Calculated properties

orthorhombic manganese arsenide Mn$_{3}$As in Cmcm, #63, temperature: 600 | PET-OMat, anharmonic (SCPH), on a structure that the potential relaxed and DFT didn't | S$_{vib}$ (600 K, SCPH, MLIP) 186.0 J/(mol K) | lowest temperature of dynamical stability from SCPH with an MLIP 0.0 K | anharmonicity score at 600 K for classical nuclei from SCPH with an ML potential 0.34